Calculated properties

tetragonal Rh2AgCu3 (space group P4/mmm, tetragonal) by r2SCAN -> volume of the conventional unit cell 79.93 Å³, number of formula units Z 1, volume per atom 13.32 Å³
tetragonal MgZnO2 (space group I4_1/amd, tetragonal) by PBEsol -> volume of the conventional unit cell 152.8 Å³, number of formula units Z 4
monoclinic InSbS4 (space group P2/m, monoclinic) by vdW-DF3-opt2 -> volume of the conventional unit cell (Z = 1) 135.7 Å³, volume per atom 22.62 Å³
cubic ScGa (space group Pm-3m, cubic) by r2SCAN -> volume of the conventional unit cell 37.24 Å³, number of atoms in the cell 2, volume per atom 18.62 Å³
BeZnS2 (space group P-4m2) by LAK -> volume of the conventional unit cell 69.48 Å³, number of formula units Z 1
cubic TeSe7 (space group Pm-3m, cubic) by PET-OMAD-S (machine-learned potential) -> volume of the conventional unit cell (8 atoms) 182.3 Å³, volume per atom 22.79 Å³
trigonal InGaP2 (space group P3m1, trigonal) by PBE -> volume of the conventional unit cell (4 atoms) 94.44 Å³
cubic Na3YO3 (space group Pm-3m, cubic) by LDA -> volume of the conventional unit cell (7 atoms) 95.72 Å³, volume per atom 13.67 Å³
monoclinic GaCl2 (space group Cm, monoclinic) by r²SCAN+rVV10 -> volume of the conventional unit cell (12 atoms) 329.8 Å³
trigonal LaMg3InAs4 (space group P3m1, trigonal) by r²SCAN+rVV10 -> volume of the conventional unit cell (72 atoms) 1863 Å³
monoclinic MgIn2Se2Te2 (space group C2, monoclinic) by SevenNet-0 (machine-learned potential) -> volume of the conventional unit cell 462.4 Å³, number of atoms in the cell 14, volume per atom 33.03 Å³
monoclinic SbBiTeSe2 (space group Cm, monoclinic) by PET-MAD-S 1.6+D3(BJ) (machine-learned potential) -> volume of the conventional unit cell 603.6 Å³, number of formula units Z 4, volume per atom 30.18 Å³
Cs2HfI6 (space group Fm-3m) by MACE-MPA-0 (machine-learned potential) -> volume of the conventional unit cell (Z = 4) 1738 Å³
monoclinic Ge3Si4C3 (space group Cm, monoclinic) by HSE06 -> volume of the conventional unit cell 283.8 Å³, number of atoms in the cell 20
Fe2KSe2 (space group I4/mmm) by PET-OMat-S (machine-learned potential) -> volume of the conventional unit cell 208.8 Å³, number of atoms in the cell 10
rhombohedral Bi4SeS2 (space group R-3m, rhombohedral) by LDA -> volume of the conventional unit cell (hexagonal axes) 573.1 Å³, number of atoms in the cell 21